Calculated properties

gray As, freestanding sheet, 4 layers
functional: r²SCAN+D4
cleavage energy: 0.43 J/m2

TiS3 (P21/m), on the r2SCAN+rVV10 structure
functional: PBEsol with its own U and V
theoretical band gap: 0.91 eV
experiment: band gap = 1.3 eV

huntite CaMg₃(CO₃)₄
functional: DFT-HSE06
theoretical band gap: 7.03 eV

Sc2Al2Ge2C (I4/mmm)
functional: DFT-r2SCAN
unscreened plasma energy of free electrons: 2.70 eV
least unscreened plasma energy over polarisations: 2.51 eV
lowest plasmon: 16.72 eV
sunlight absorbed by an opaque piece: 48 %
daylight through a 10 nm film: 21 %
width of hyperbolic range: 0.00 eV

LaCr4C4 (I4/m)
functional: DFT-r2SCAN
bulk modulus: 176 GPa

Ti₄ReN₂ (I4/mmm, No. 139)
functional: DFT-r2SCAN
formation energy: -1.34 eV/atom

Ba₂Se₂S (P1̄, No. 2)
functional: DFT-PBEsol
bulk modulus: 39 GPa

alpha-Al2O3 (R-3c), C on O's site next to interstitial Cu
functional: DFT-HSE06
remark: the host may rearrange around C_O–Cu_i(-3); a level of C_O–Cu_i may be missing
metastable transition level above valence band (-2/-3): 7.43 eV
metastable transition level below conduction band (-2/-3): 0.68 eV

P-6m2 MoP(10-10) on Fm-3m CdO(100)
functional: r²SCAN+rVV10 with HSE06 band edges
remark: this method failed a lab check: a barrier's change between two metals on one substrate
electron barrier: -1.60 eV
hole barrier: 2.48 eV

Heusler Co2TiSn (Fm-3m)
functional: DFT-r2SCAN
magnetic moment: 0.50 μB/atom
experiment: saturation moment per atom = 0.5 μB (L2_1 Heusler)

CeHg₃Se₂F₆ (C2/m, No. 12)
functional: r²SCAN+rVV10
nearest neighbours (Ce–F): 2.19 Å
nearest neighbours (Hg–Se): 2.48 Å

BaCd₂SbAs (P3m1, No. 156)
functional: r²SCAN+rVV10
formation energy: -0.73 eV/atom

Ca₄BiSbO (I4mm, No. 107), electron carriers
functional: HSE06+SOC
Seebeck coefficient at 300 K (doping 1e+18 per cm³): -340 μV/K
Seebeck coefficient at 300 K (doping 1e+19 per cm³): -159 μV/K
Seebeck coefficient at 300 K (doping 1e+20 per cm³): -49 μV/K

Sn₄Ge₇Pb (P3m1, No. 156)
functional: PET-OMat-S (machine-learned potential)
lowest optical phonon at the zone centre (negative if imaginary): 23.63 cm⁻¹

ZnAl₄As₄Se (R3m, No. 160), electron carriers
functional: r²SCAN+SOC
highest power factor over relaxation time (300 K): 9.0 ×10¹⁰ W/(m K² s)
highest power factor over relaxation time (600 K): 22 ×10¹⁰ W/(m K² s)
highest power factor over relaxation time (900 K): 37 ×10¹⁰ W/(m K² s)

Zr₄PtZn (Cmmm, No. 65)
functional: WC
remark: doubtful: it includes the strain energy of another functional's geometry
formation energy: -0.44 eV/atom